{"formula": "YZr₂Ag", "sg": "P4mm", "xc": "r2SCAN meta-GGA", "magnetic moment on the yttrium atom [μB]": 0.18}
{"formula": "LaMgBi2", "sg": "P4/nmm", "xc": "r²SCAN+rVV10", "magnetic moment on the lanthanum atom [μB]": 0.13}
{"formula": "NiMn₅S₈", "sg": "F4̄3m", "xc": "r2SCAN meta-GGA", "magnetic moment on the nickel atom [μB]": -1.11}
{"formula": "Rb₄LiMn₃Br₁₂", "sg": "Im3̄m", "xc": "r²SCAN+U+rVV10", "magnetic moment on the manganese atom [μB]": 4.39}
{"formula": "RbMn2PuBr8", "sg": "P-3", "xc": "r²SCAN+U", "magnetic moment on the manganese atom [μB]": 4.37, "magnetic moment on the plutonium atom [μB]": 4.85}
{"formula": "V₅WRu₄", "sg": "P4/mmm", "xc": "r2SCAN meta-GGA", "magnetic moment on the tungsten atom [μB]": -0.12}
{"formula": "CsCuAuBr₆", "sg": "P1", "xc": "r²SCAN+rVV10", "magnetic moment on the copper atom [μB]": 0.48}
{"formula": "Rb₂CoBr₂F₂", "sg": "C2/m", "xc": "r²SCAN+U+rVV10", "magnetic moment on the cobalt atom [μB]": 2.51, "magnetic moment on the bromine atom [μB]": 0.05, "magnetic moment on the fluorine atom [μB]": 0.04}
{"formula": "CaScNi10", "sg": "Pmmm", "xc": "r2SCAN meta-GGA", "magnetic moment on the calcium atom [μB]": -0.05, "magnetic moment on the scandium atom [μB]": -0.12}
{"formula": "NiSbSe", "sg": "Pmn2₁", "xc": "r2SCAN meta-GGA", "magnetic moment on the nickel atom [μB]": 0.23, "magnetic moment on the selenium atom [μB]": 0.03}
{"formula": "Li₃Ca₂PtO₆", "sg": "C2/m", "xc": "r2SCAN meta-GGA", "magnetic moment on the platinum atom [μB]": 0.36}
{"formula": "molybdenum(IV) oxide", "sg": "Fm3̄m", "xc": "r²SCAN+U", "magnetic moment on the molybdenum atom [μB]": 1.32}
{"formula": "TiNb5Co6", "sg": "Immm", "xc": "r2SCAN meta-GGA", "magnetic moment on the titanium atom [μB]": -0.07}
{"formula": "Sr6ZnN", "sg": "C2/m", "xc": "r²SCAN+rVV10", "magnetic moment on the nitrogen atom [μB]": 0.04}
{"formula": "Na₃PaNp₂N₆", "sg": "C2/m", "xc": "r2SCAN meta-GGA", "magnetic moment on the neptunium atom [μB]": 1.79}
{"formula": "NaNiUSe₃", "sg": "Cmcm", "xc": "r2SCAN meta-GGA", "magnetic moment on the nickel atom [μB]": -0.84, "magnetic moment on the uranium atom [μB]": 1.98}